First-principles data

r2SCAN+rVV10 gives Ba2MnPaS5 [Cmc21] an E above hull of 22 meV per atom, a cohesive energy per atom of 5.37 eV per atom, a density of 5.02 g/cm³ and a formation enthalpy with spin-orbit coupling of -2.014 eV per atom. r2SCAN gives the gallium nitride (0001)–V3B2 interface a specific interfacial energy of 1.33 J m⁻². r2SCAN predicts that the (10-1) facet of Ca2HfSnN4 [P2/m, #10] (terminated by N over CaSn, from the bulk band edges) has a surface electron affinity χ of 2.30 eV. r2SCAN+U+rVV10 predicts that KTl2VCl5 [Immm, #71] has a magnitude of the V spin magnetic moment with spin-orbit coupling of 2.42 Bohr magnetons. r2SCAN gives PdAg8Au3 [P2/m] a volume-normalised absorption cross-section of a small spherical particle in water over 400–700 nm of 36 μm²/μm³ and a volume-normalised absorption cross-section of a small spherical particle in water over 700–1350 nm of 1.6 μm²/μm³. r2SCAN gives Er2Ni3B6 [Cmmm] a spectral width of the hyperbolic regime of 0.00 eV and a mean imaginary dielectric constant ε₂ due to interband transitions at wavelengths of 800 to 2500 nm of 36. r2SCAN+U gives double perovskite Ca2FeTaO6 an E above hull of 0.0 meV per atom, a density of 5.86 g/cm³ and a formation enthalpy with spin-orbit coupling of -3.020 eV per atom. r2SCAN predicts that K3In3RhO8 [R-3m] has an enthalpy of formation of -1.64 eV per atom. HSE06 + SOC gives electrons in Be2SeS [I-42d] a Seebeck coefficient at 600 K and a carrier concentration of 1e+18 cm⁻³ of -555 uV/K, a Seebeck coefficient at 600 K and a carrier concentration of 1e+19 cm⁻³ of -358 uV/K, a Seebeck coefficient at 600 K and a carrier concentration of 1e+20 cm⁻³ of -173 uV/K and a Seebeck coefficient at 600 K and a carrier concentration of 1e+21 cm⁻³ of -49 uV/K. r2SCAN + SOC gives SrPtO3 [Cmcm, #63] (remark: The undoped crystal's own electrons and holes change the coefficient by 10 μV/K or more up to 10¹⁸ per cm³ at 900 K, and the second set's often at heavier doping and lower temperature too. Those values hang on the gap, and on giving electrons and holes the same relaxation time. r2SCAN usually makes a gap too narrow. HSE06 gives these bands a gap of 2.86 eV) a S_a (undoped, 900 K) of -772 uV/K, an intrinsic S_bb(900 K) of -842 uV/K and a S_c (undoped, 900 K) of 647 uV/K. HSE06 predicts that Li6WO6 [R-3, #148] has a theoretical smallest direct gap of 5.03 eV, a theoretical E_g (with SOC) of 4.89 eV and a theoretical minimum vertical band gap in the presence of SOC of 4.96 eV. r2SCAN gives the 6H-SiC(000-1)–niobium trialuminide interface a specific interfacial energy of 1.76 J m⁻². LDA predicts that Hf2B3C [Imm2] has a DOS within ~0.2 eV of E_F of 0.272 states/eV per atom. r2SCAN gives Li2US4 [Imma, #74] a hole effective mass along [010] of 0.75 m_0, a m*_h,∥c of 2.2 m_0 and a hole effective mass along a of 7.5 m_0. an index that was given by hand predicts that tetragonal spinel cupric chromite (gap: HSE06, wavelength: 193, period: 100, width: 30, height: 150) (remark: with an index that was given by hand) has a polarization extinction ratio (PER) of the wire grid at 193 nm of 24.8 dB, a WGP transmittance at 193 nm of 33 %, a thin-film refractive index (n) at λ = 193 nm of 2.02 and an Im(ñ) of the film at 193 nm of 0.89. r2SCAN gives Sc2Pd2Ga3Ge [Cm, #8] (remark: metallic, and in good metals electrons carry most of the heat) a B/G of 2.00, a compressional wave velocity of 5.26 km/s, a transverse sound velocity of 2.88 km/s, a mean sound speed of 3.21 km/s, a Debye temperature T_D of 373 K and a theoretical minimum κ_L of 0.94 W/m·K. r2SCAN predicts that SrCu2Zn [R3m, #160] has a Zn quadrupolar coupling magnitude of 24.3 MHz and a highest ν_NQR(Zn) of 7.30 MHz. r2SCAN+rVV10 gives P-3m1 titanium disulfide (0001) covered by Ccce AuSn4(001) (remark: this method failed a lab check: work of separation) a work of separation of 0.69 J m⁻². r2SCAN+U predicts that K2NiPd3F12 [P1, #1] has a K 3p orbital occupancy per atom of 6.0, a potassium 3p band centre (filled states only, valence band top at zero) of -12.61 eV, a Ni 3d orbital occupancy per atom of 8.1, a nickel 3d band centre (filled states only, valence band top at zero) of -3.15 eV, a Pd 4d orbital occupancy per atom of 8.0 and a palladium 4d band centre (filled states only, valence band top at zero) of -2.97 eV. r2SCAN predicts that CaIr3Si2 [Imma, #74] has a perceptual lightness L* of 70, an a* of 7, a CIE b* of -5 and a C* of 9. r2SCAN gives MgNb4S8 [P63/mmc, #194] a density of states at the Fermi energy of 0.35 per eV per atom. r2SCAN gives neptunium trihydride (NpH3) [P63/mmc, #194] a density of 9.66 g/cm³. Experimentally, NpH3 (P-3c1) has a density of 9.64 g/cm³ (298 K). r2SCAN+rVV10 gives KSmTe2 [R-3m] (remark: 4f levels left out) an E above hull of 0.0 meV per atom, a density of 5.12 g/cm³ and a formation enthalpy with spin-orbit coupling of -1.659 eV per atom. r2SCAN predicts that Hf4MnSb2 [I4/mcm, #140] has a Mn quadrupolar coupling magnitude of 7.01 MHz, a highest ν_NQR(Mn) of 2.10 MHz, a V_zz(Sb) of 11.1 ×10²¹ V/m², an electric field gradient asymmetry η at the antimony nucleus of 0.23, a Sb quadrupolar coupling magnitude of 146 MHz and a highest ν_NQR(Sb) of 43.4 MHz. r2SCAN+rVV10 gives Fd-3m lanthanum hafnate (110) covered by Pnma gadolinium orthogallate (100) a work of separation of 1.22 J m⁻², a shortest distance across the interface of 2.07 Å and an interfacial dipole shift of 0.416 eV. HSE06 predicts that V6CoSi7 [P4/mmm] has a theoretical band gap of 0.00 eV. r2SCAN predicts that Mg5Pt6Ga [Immm, #71] (remark: metallic, and in good metals electrons carry most of the heat) has a B/G of 2.06, a compressional wave velocity of 4.45 km/s, a transverse sound velocity of 2.41 km/s, a mean sound speed of 2.69 km/s, a Debye temperature T_D of 323 K and a theoretical minimum κ_L of 0.84 W/m·K. r2SCAN gives Ba3OsN3 [P63/m, #176] a bulk modulus B_0 of 55 GPa. r2SCAN gives Li4Ra3P4 [Immm, #71] a b-axis electron effective mass of 0.25 m_0, an electron effective mass along a of 0.53 m_0 and a m_e*[001] of 36 m_0. r2SCAN+rVV10 shifted to the HSE06 gap predicts that lead monotelluride (PbTe) [P63/mmc, #194] has a refractive index for 589 nm light polarised normal to the c axis of 6.28 and a real part of the refractive index for E ∥ c at 589 nm of 8.39. In experiments on PbTe (Fm-3m), the refractive index is 5.48 (at 18520 nm) and the refractive index is 5.5 (infrared, over 3.5-40 um). r2SCAN gives MgNbGe [P4/nmm, #129] a Nb 4d orbital occupancy per atom of 4.4, an occupied Nb 4d band center relative to the Fermi level of -1.83 eV, a Ge 4s orbital occupancy per atom of 1.5, an occupied Ge 4s band center relative to the Fermi level of -8.50 eV, a Ge 4p orbital occupancy per atom of 3.6 and an occupied Ge 4p band center relative to the Fermi level of -2.39 eV. r2SCAN + SOC gives BaAsS2 [P21/c, #14] a S (undoped, highest-σ direction, 900 K) of -46 uV/K, a Seebeck coefficient S of the undoped material at 900 K along the axis of second-highest conductivity of -636 uV/K and a thermoelectric power of the undoped crystal along its least conducting principal axis at 900 K of -637 uV/K.